Simulation summary

orthorhombic La2PdTe (Cmcm, #63) / r²SCAN+rVV10 / G-modulus 23.9 GPa / modulus of elasticity 63.7 GPa / Poisson's ratio 0.33 / volumetric mass density 7.16 g/cm^3 / B 63.5 GPa / AU 1.1
tetragonal Mg4VO5 (I4/m, #87) / r²SCAN+U / largest atom-resolved magnetic moment 2.20 μB / magnetization 0.00 T / magnetic energy difference ΔE = E_other − EFM (lowest-energy other order) -41 meV per magnetic atom
La3AsO6 (Cmc21) / r2SCAN meta-GGA (remark: signs depend on the cell's orientation) / second-harmonic generation coefficient d33 -7.28 pm/V / second-harmonic generation coefficient d31 0.88 pm/V / second-harmonic generation coefficient d32 0.78 pm/V
an amorphous solid of 20.0% Ge, 8.0% Se, 72.0% Te by atoms / r²SCAN+rVV10 (remark: a learned potential made the glass) / static permittivity εs 29.6
C3F3BrN2S3 (P21/m), on the lattice of C3H3BrN2S3 / r²SCAN+D3(BJ) / theoretical minimum direct band gap 1.723 eV
orthorhombic RbLaF4 (Pnma, #62), (101) face, outermost layer Rb, subsurface F and F, from the bulk band edges / r2SCAN meta-GGA / surface electron affinity χ 0.24 eV
tetragonal HfAl (P4/mmm, #123) / r2SCAN meta-GGA / volumetric mass density 9.16 g/cm^3 / formation energy with respect to competing phases 85 meV atom⁻¹ / density of states at the Fermi energy 0.65 per eV per atom; vs experimental value: HfAl (Bf type, Cmcm): density 9.07 g/cm³ (powder, X-ray density from cell)
tetragonal ScRhSnAl4 (P4/mmm, #123), (100)-plane biaxial strain: -0.5% / HISS / V/N 17.5 Å3/atom